GGA-PBEsol gives Ni₂KS₂ (I4/mmm, tetragonal) a ΔEf of -0.67 eV atom⁻¹.

r2SCAN+rVV10 predicts that UTl₈Se₆ (R3̄, rhombohedral) has a ΔEf of -0.66 eV atom⁻¹.

r²SCAN predicts that Na4Ce3NdS8 (R-3m) has a ΔEf of -2.09 eV atom⁻¹.

HSE06+D3 predicts that Li₆TeS₂ (P3̄m1, trigonal) has a ΔEf of -1.40 eV atom⁻¹.

r2SCAN+rVV10 predicts that BaAu2GeSe4 (I222) has a ΔEf of -0.78 eV atom⁻¹.

r²SCAN predicts that HfAg (P4/nmm) has a ΔEf of -0.11 eV atom⁻¹.

HSE predicts that δ-SnAu (P6₃/mmc, hexagonal) (remark: doubtful: it includes the strain energy of another functional's geometry) has a ΔEf of -0.14 eV atom⁻¹. Experiment gives SnAu (P63/mmc) a formation enthalpy of -31 kJ/mol (nickel arsenide structure).

r²SCAN gives In₂NiTi₆ (P6̄2m, hexagonal) a ΔEf of -0.22 eV atom⁻¹.